DFT results

Compound  Symmetry  Method  Result
vacancy-ordered double perovskite (NH₄)₂TeBr₆  -  r²SCAN+rVV10  n(N 2p) per atom summed over filled states 4.2; centre of gravity of the occupied N 2p states with respect to the top of the valence band -8.94 eV; n(H 1s) per atom summed over filled states 0.4; centre of gravity of the occupied H 1s states with respect to the top of the valence band -8.94 eV; n(Te 5s) per atom summed over filled states 2.0; centre of gravity of the occupied Te 5s states with respect to the top of the valence band -10.95 eV
lanthanum ruthenium palladium carbide (La₈RuPd₂C)  P2/m  r²SCAN  n(La 5d) per atom summed over filled states 2.0; EF-referenced center of mass of the occupied La 5d partial DOS -1.62 eV; n(La 4f) per atom summed over filled states 0.2; EF-referenced center of mass of the occupied La 4f partial DOS -1.81 eV; n(Ru 4d) per atom summed over filled states 7.4; EF-referenced center of mass of the occupied Ru 4d partial DOS -2.29 eV
Fe₄NiPd₂Pt₂ intermetallic  C2/m  r²SCAN  n(Fe 3d) per atom summed over filled states 6.5; EF-referenced center of mass of the occupied Fe 3d partial DOS -3.35 eV; n(Ni 3d) per atom summed over filled states 8.8; EF-referenced center of mass of the occupied Ni 3d partial DOS -2.18 eV; n(Pd 4d) per atom summed over filled states 9.3; EF-referenced center of mass of the occupied Pd 4d partial DOS -3.45 eV
Y₆SiTe₃S₂  C2/m  r²SCAN+rVV10  n(Y 4d) per atom summed over filled states 2.1; n(Si 3p) per atom summed over filled states 3.2; EF-referenced center of mass of the occupied Si 3p partial DOS -2.22 eV; n(Te 5s) per atom summed over filled states 1.6; EF-referenced center of mass of the occupied Te 5s partial DOS -12.44 eV; n(Te 5p) per atom summed over filled states 4.6
rhodium ruthenium oxide (RhRuO₄)  I4₁md  r²SCAN  n(Rh 4d) per atom summed over filled states 7.0; EF-referenced center of mass of the occupied Rh 4d partial DOS -3.40 eV; n(Ru 4d) per atom summed over filled states 5.9; EF-referenced center of mass of the occupied Ru 4d partial DOS -3.50 eV; n(O 2p) per atom summed over filled states 4.8; EF-referenced center of mass of the occupied O 2p partial DOS -4.77 eV
C₆H₆ClO₂PSn  P1̄  r²SCAN+rVV10  n(Cl 3p) per atom summed over filled states 5.5; centre of gravity of the occupied Cl 3p states with respect to the top of the valence band -1.85 eV
CaYMg₆ intermetallic  Amm2  r²SCAN  n(Y 4d) per atom summed over filled states 2.9; EF-referenced center of mass of the occupied Y 4d partial DOS -1.13 eV
CsAgAcBr5  C2/c  r²SCAN+rVV10  n(Cs 5p) per atom summed over filled states 6.0; centre of gravity of the occupied Cs 5p states with respect to the top of the valence band -6.94 eV; n(Ag 4d) per atom summed over filled states 9.9; centre of gravity of the occupied Ag 4d states with respect to the top of the valence band -1.72 eV; n(Ac 6d) per atom summed over filled states 1.6; n(Ac 5f) per atom summed over filled states 0.4
LaMnAgGe2  I-4m2  r²SCAN  n(Ag 4d) per atom summed over filled states 9.7; EF-referenced center of mass of the occupied Ag 4d partial DOS -5.61 eV; n(Ge 4s) per atom summed over filled states 1.4; EF-referenced center of mass of the occupied Ge 4s partial DOS -9.10 eV; n(Ge 4p) per atom summed over filled states 3.2; EF-referenced center of mass of the occupied Ge 4p partial DOS -3.08 eV
Mg₃AgIn₂ intermetallic  P4/mmm  r²SCAN  n(Ag 4d) per atom summed over filled states 9.9; EF-referenced center of mass of the occupied Ag 4d partial DOS -5.56 eV; n(In 5s) per atom summed over filled states 1.5; EF-referenced center of mass of the occupied In 5s partial DOS -5.43 eV; n(In 5p) per atom summed over filled states 2.8; EF-referenced center of mass of the occupied In 5p partial DOS -3.02 eV
La₄Cu₃Au intermetallic  Pmm2  r²SCAN  n(Au 5d) per atom summed over filled states 9.5; EF-referenced center of mass of the occupied Au 5d partial DOS -5.23 eV
Ca2TaPt3Si4  P-4m2  r²SCAN  n(Ta 5d) per atom summed over filled states 4.2; EF-referenced center of mass of the occupied Ta 5d partial DOS -2.39 eV; n(Pt 5d) per atom summed over filled states 9.0; EF-referenced center of mass of the occupied Pt 5d partial DOS -4.38 eV; n(Si 3p) per atom summed over filled states 3.1; EF-referenced center of mass of the occupied Si 3p partial DOS -3.69 eV
CsMnTiBr6  C2  r²SCAN+U+rVV10  n(Cs 5p) per atom summed over filled states 6.0; centre of gravity of the occupied Cs 5p states with respect to the top of the valence band -7.67 eV; n(Mn 3d) per atom summed over filled states 5.2; centre of gravity of the occupied Mn 3d states with respect to the top of the valence band -3.57 eV; n(Ti 3d) per atom summed over filled states 2.4; centre of gravity of the occupied Ti 3d states with respect to the top of the valence band -2.08 eV
La₄SnGeN  Cmcm  r²SCAN  n(N 2p) per atom summed over filled states 3.8; EF-referenced center of mass of the occupied N 2p partial DOS -3.32 eV
Ca₂Pd₅Zn₄ intermetallic  Fmmm  r²SCAN  n(Pd 4d) per atom summed over filled states 9.6; EF-referenced center of mass of the occupied Pd 4d partial DOS -2.95 eV; n(Zn 3d) per atom summed over filled states 10; EF-referenced center of mass of the occupied Zn 3d partial DOS -7.29 eV
CrPaSiO6  P-31c  r²SCAN+U  n(Si 3p) per atom summed over filled states 0.8; centre of gravity of the occupied Si 3p states with respect to the top of the valence band -5.44 eV; n(O 2p) per atom summed over filled states 4.8; centre of gravity of the occupied O 2p states with respect to the top of the valence band -3.11 eV
titanium platinum arsenide (Ti₃Pt₄As₄)  I4̄2m  r²SCAN  n(Ti 3d) per atom summed over filled states 2.8; centre of gravity of the occupied Ti 3d states with respect to the top of the valence band -2.27 eV; n(Pt 5d) per atom summed over filled states 8.8; centre of gravity of the occupied Pt 5d states with respect to the top of the valence band -4.11 eV; n(As 4s) per atom summed over filled states 1.7; centre of gravity of the occupied As 4s states with respect to the top of the valence band -11.43 eV
Y2ZnSi  P21/m  r²SCAN  n(Y 4d) per atom summed over filled states 2.2; EF-referenced center of mass of the occupied Y 4d partial DOS -1.59 eV; n(Zn 3d) per atom summed over filled states 9.9; EF-referenced center of mass of the occupied Zn 3d partial DOS -7.12 eV; n(Si 3p) per atom summed over filled states 3.5; EF-referenced center of mass of the occupied Si 3p partial DOS -2.20 eV
cesium erbium zinc selenide (CsErZnSe₃)  Cmcm  r²SCAN+rVV10  n(Cs 5p) per atom summed over filled states 6.0; centre of gravity of the occupied Cs 5p states with respect to the top of the valence band -7.98 eV; n(Er 5d) per atom summed over filled states 1.9; n(Zn 3d) per atom summed over filled states 10; centre of gravity of the occupied Zn 3d states with respect to the top of the valence band -6.45 eV; n(Se 4p) per atom summed over filled states 4.9
Sc₈Ru₂In intermetallic  Imm2  r²SCAN  n(Sc 3d) per atom summed over filled states 1.8; EF-referenced center of mass of the occupied Sc 3d partial DOS -1.45 eV; n(Ru 4d) per atom summed over filled states 7.5; EF-referenced center of mass of the occupied Ru 4d partial DOS -2.12 eV; n(In 5s) per atom summed over filled states 1.3; EF-referenced center of mass of the occupied In 5s partial DOS -6.22 eV
francium thallium chloride (FrTl₃Cl₄)  Cmmm  r²SCAN+rVV10  n(Tl 6s) per atom summed over filled states 1.9; centre of gravity of the occupied Tl 6s states with respect to the top of the valence band -3.42 eV; n(Tl 6p) per atom summed over filled states 0.7; n(Cl 3p) per atom summed over filled states 5.5; centre of gravity of the occupied Cl 3p states with respect to the top of the valence band -1.78 eV
VAlGe  P3212  r²SCAN  n(Ge 4p) per atom summed over filled states 2.9; EF-referenced center of mass of the occupied Ge 4p partial DOS -3.61 eV
Hf₂PtZn intermetallic  Amm2  r²SCAN  n(Hf 5d) per atom summed over filled states 3.2; EF-referenced center of mass of the occupied Hf 5d partial DOS -2.39 eV; n(Pt 5d) per atom summed over filled states 8.8; EF-referenced center of mass of the occupied Pt 5d partial DOS -4.31 eV; n(Zn 3d) per atom summed over filled states 9.9; EF-referenced center of mass of the occupied Zn 3d partial DOS -7.50 eV
Sc₈As₄Se₃  C2/m  r²SCAN  n(Se 4p) per atom summed over filled states 4.7; EF-referenced center of mass of the occupied Se 4p partial DOS -5.03 eV
Tc₂O₃Br₄  C2/m  r²SCAN+rVV10  n(Tc 4d) per atom summed over filled states 4.9; EF-referenced center of mass of the occupied Tc 4d partial DOS -4.28 eV; n(O 2p) per atom summed over filled states 4.7; EF-referenced center of mass of the occupied O 2p partial DOS -5.16 eV; n(Br 4p) per atom summed over filled states 5.2; EF-referenced center of mass of the occupied Br 4p partial DOS -2.66 eV
Zr₂Zn₂In intermetallic  Cmmm  r²SCAN  n(Zr 4d) per atom summed over filled states 3.4; EF-referenced center of mass of the occupied Zr 4d partial DOS -1.58 eV; n(Zn 3d) per atom summed over filled states 9.9; EF-referenced center of mass of the occupied Zn 3d partial DOS -7.25 eV; n(In 5s) per atom summed over filled states 1.2; EF-referenced center of mass of the occupied In 5s partial DOS -6.05 eV
Sn₃Se₂S  Immm  r²SCAN+rVV10  n(Sn 5s) per atom summed over filled states 1.9; EF-referenced center of mass of the occupied Sn 5s partial DOS -6.38 eV; n(Sn 5p) per atom summed over filled states 1.7; n(Se 4p) per atom summed over filled states 4.5; EF-referenced center of mass of the occupied Se 4p partial DOS -3.74 eV; n(S 3p) per atom summed over filled states 4.6
calcium zirconium oxide (Ca₃Zr₂O₇)  Cmcm  r²SCAN  n(Zr 4d) per atom summed over filled states 1.8; centre of gravity of the occupied Zr 4d states with respect to the top of the valence band -2.79 eV; n(O 2p) per atom summed over filled states 5.1; centre of gravity of the occupied O 2p states with respect to the top of the valence band -1.59 eV
C6H5N2Cl  P-1  r²SCAN+rVV10  n(Cl 3p) per atom summed over filled states 5.7; centre of gravity of the occupied Cl 3p states with respect to the top of the valence band -0.26 eV
scandium zirconium nickel telluride (Sc₃Zr₃NiTe₂)  P6̄2m  r²SCAN  n(Sc 3d) per atom summed over filled states 2.0; EF-referenced center of mass of the occupied Sc 3d partial DOS -1.51 eV; n(Zr 4d) per atom summed over filled states 3.2; EF-referenced center of mass of the occupied Zr 4d partial DOS -1.61 eV; n(Ni 3d) per atom summed over filled states 8.7; EF-referenced center of mass of the occupied Ni 3d partial DOS -2.63 eV
lithium plutonium fluoride (LiPuF₆)  R3̄  r²SCAN+U  n(Pu 6d) per atom summed over filled states 1.2; centre of gravity of the occupied Pu 6d states with respect to the top of the valence band -3.03 eV; n(Pu 5f) per atom summed over filled states 4.4; centre of gravity of the occupied Pu 5f states with respect to the top of the valence band -1.51 eV; n(F 2p) per atom summed over filled states 5.4; centre of gravity of the occupied F 2p states with respect to the top of the valence band -2.16 eV
WPt₅ intermetallic  P6̄2m  r²SCAN  n(W 5d) per atom summed over filled states 4.7; EF-referenced center of mass of the occupied W 5d partial DOS -3.69 eV; n(Pt 5d) per atom summed over filled states 8.9; EF-referenced center of mass of the occupied Pt 5d partial DOS -3.84 eV